formula & symmetry & case & method & remark & result \\
\hline
CuMnSbO6 & P42nm & - & r²SCAN+U and HSE06 & - & elastic stiffness C11 270 GPa; elastic stiffness C12 194 GPa; elastic stiffness C13 142 GPa; elastic stiffness C33 454 GPa; elastic stiffness C44 123 GPa; elastic stiffness C66 204 GPa \\
Cu$_2$ZnGeTe$_2$S$_2$ & C2 & valence-band holes & HSE06 + spin-orbit coupling & - & peak τ-scaled power factor σS²/τ at room temperature 9.9 ×10¹⁰ W/(m K² s); peak τ-scaled power factor σS²/τ at 600 K 36 ×10¹⁰ W/(m K² s); peak τ-scaled power factor σS²/τ at 900 K 63 ×10¹⁰ W/(m K² s) \\
ordered CaCd$_{0.5}$Zn$_{0.5}$Se$_2$ & R3m & - & LDA & - & atomic volume 28.6 Å³/atom \\
CoPb2 & I4/mcm & - & r2SCAN & - & B$_0$ 53 GPa \\
LiZnPS$_4$ (lithium zinc thiophosphate) & I$\bar{4}$ & - & r2SCAN & - & linear pressure coefficient of E$_g$ -43.1 meV/GPa; calculated ∂E$_g$/∂(ln V) 1.44 eV; bulk modulus (K) 33.4 GPa \\
NaLaOsH6 & F-43m & - & r2SCAN & - & crystal density 6.05 g/cm³; energy above the lowest-energy combination of other phases -113 meV per atom; energy of cohesion 3.61 eV/atom \\
Eu$_2$CuGe$_4$O$_{12}$ & P$\bar{1}$ & - & r2SCAN & - & magnetic moment per atom 0.68 μB per atom \\
NbPtGe & Pnma & - & PBEsol+DMFT at 600 K with a fixed double counting & - & magnetic-ion character at the poorer band edge in DMFT, set to 0 if gapless or if a wide band determines the gap 0.00 % \\
LaAgInGa2 & I-4m2 & - & r2SCAN & - & reflectance at 450 nm 56 %; reflectance at 550 nm 55 %; reflectance at 633 nm 53 %; reflectance at 650 nm 53 % \\
amorphous germanium-selenium-sulfur (48 at.% Ge, 15 at.% Se and 37 at.% S) & - & - & r²SCAN+rVV10 & a learned potential made the glass & mass per unit volume 3.910 g/cm³; E 31.121 GPa; CN_avg 2.943; mean bond length ⟨d⟩ 2.387 Å; formation energy -0.162 eV/atom \\
amorphous Si56Al36Mg8 oxide & - & - & r²SCAN+rVV10 & a learned potential made the glass & volumetric mass density 2.58 g/cm³ \\
Ba$_2$NbMoN$_5$ & Cmc2$_1$ & - & r2SCAN & - & valence-band separation E$_{v1}$ − E$_{v2}$ 0.12 eV \\